Task: estimate the DFT (r2SCAN) result for SrLa3Co (Cmmm).
Answer: Fermi-level density of states 1.43 per eV per atom